First-principles data

| Crystal | Space group | Case | Functional | Remark | Surface energy per unit area [J m⁻²] |
|---|---|---|---|---|---|
| InSe | Pnnm | (001) surface | r²SCAN+rVV10 | - | 0.52 |
| Sc4ZrRh5 | No. 123 | (110) surface plane, film 6.8 angstroms in thickness | HSE06 | doubtful: it includes the strain energy of another functional's geometry | 1.75 |
| BaCaSc2O5 | No. 123 | (201) surface plane | r2SCAN | - | 1.11 |
| beta-YF3-type SmF3 | - | (201) surface plane | r2SCAN | - | 0.85 |
| FeRhCu2 | No. 119 | (100) surface plane, film 7.3 angstroms in thickness | PBEsol | - | 2.29 |
| cubic NiP2 | - | (111) surface plane, nonmagnetic calculation | r2SCAN | - | 1.43 |
| Ti4W | No. 11 | (010) surface plane, film 9.1 angstroms in thickness | EAM (force field) | - | 1.55 |
| Y2WO6 | P2/c | (100) surface, ending in half a plane of YO2 over O | r2SCAN | - | 1.30 |
| CuBe | No. 198 | (211) surface plane | r2SCAN | - | 1.98 |
| Mn2Pd3 | No. 139 | (105) surface plane | r2SCAN | - | 1.55 |
| K3SbO4 | P2/c | (011) surface | r2SCAN | - | 0.34 |
| YCo3Ni2 | P6/mmm | (10-11) surface | r2SCAN | - | 2.15 |
| MnRh4 | No. 87 | (121) surface plane | r2SCAN | - | 2.06 |
| Sr2ScO3F | No. 129 | (100) surface plane, Sr2ScO3F termination above Sr2ScO3F | r2SCAN | - | 0.86 |
| AgCu2Sc3Se6 | C2/m | (301) surface | r2SCAN | - | 0.44 |
| Ga9Al3O17 | No. 160 | (01-15) surface plane | r2SCAN | - | 1.24 |
| IrB | No. 187 | (11-20) surface plane, film 13.6 angstroms in thickness | r²SCAN+SOC | - | 2.31 |
| YIrBi | P-62m | (10-10) surface, 6.6 Å film | MS0 | doubtful: it includes the strain energy of another functional's geometry | 1.19 |
| SrNi2P2 | No. 139 | (001) surface plane, a half layer of Sr termination above P | r2SCAN | - | 0.92 |
| Ru4ZnSi3 | P4/mmm | (113) surface | r2SCAN | - | 2.15 |
| Fe5Ni | C2/m | (010) surface, 3.6 Å film | MACE-MPA-0 (machine-learned potential) | not the ground state | 2.25 |
| KPtGa4Ge2 | No. 123 | (102) surface plane | r²SCAN+rVV10 | perhaps lowered by a distortion | 0.71 |
| CuAl2-type FeGe2 | - | (312) surface plane | PBEsol | - | 1.48 |
| Ba2Si | No. 62 | (010) surface plane, film 5.3 angstroms in thickness | WC | doubtful: it includes the strain energy of another functional's geometry | 0.50 |
| Fe11Co2Pt3 | No. 221 | (111) surface plane | r2SCAN | - | 2.40 |
| Pt5B2 | No. 15 | (100) surface plane | r2SCAN | - | 1.39 |
| Ag2CdSnSeS3 | Pc | (110) surface | r2SCAN | - | 0.28 |
| Pt5In | Cmmm | (010) surface, 6.0 Å film | r²SCAN-L | doubtful: it includes the strain energy of another functional's geometry | 1.72 |
| Li2CuCo2O6 | No. 12 | (10-1) surface plane | r2SCAN | - | 0.95 |
| 4H-ZnS | No. 186 | (21-30) surface plane, a half layer of Zn2S2 termination above ZnS | r2SCAN | - | 0.65 |
| Ag2FeSnSe4 | No. 31 | (100) surface plane, a half layer of Ag2Se2 termination above FeSnSe2 | r²SCAN+rVV10 | - | 0.43 |
| Ga3Al2N2P3 | No. 8 | (010) surface plane, film 7.1 angstroms in thickness | r²SCAN+D4 | - | 1.05 |